HSE gives a Cd-on-Ag antisite defect in AgCd2InS4 in I-42m an ε(+1/0) − Ev of 1.74 eV and an Ec − ε(+1/0) of 0.03 eV.
HSE gives H on O's site in amorphous Nb2O5 (mean over sites) (remark: this method failed its lab check; a learned potential made the glass; the carrier often lies away from the defect) an ε(+1/-1) − Ev of 3.86 eV and an Ec − ε(+1/-1) of 0.45 eV.
HSE gives a Si vacancy defect in Ag2SiTe3 in Cc (remark: further charges may be stable) an ε(0/-2) − Ev of 0.56 eV and an Ec − ε(0/-2) of 0.55 eV.
DD-RSH-CAM predicts that an interstitial H atom in Ca3Ga2N4 in C2/c has an ε(+1/-1) − Ev of 2.45 eV and an Ec − ε(+1/-1) of 1.09 eV.